{"compound": "tetragonal CsAgCl3", "space_group": "I4/mmm, no. 139", "method": "HSEsol", "unit-cell volume [Å³]": 556.0, "number of formula units Z": 4}